With HSE06 with spin-orbit coupling where it matters, averaged at 300 K, over all directions, we obtain for Mg9Sb2AsN3 in Cmmm (carriers: holes) an avg. mh* at the HSE06 level of 0.37 m₀.